Computed values

Crystal	Case	Method	Formation energy before geometry optimization [eV]
antiperovskite Y3SnC	neutral vacancy on the C sublattice, C-rich conditions	r2SCAN meta-GGA	2.47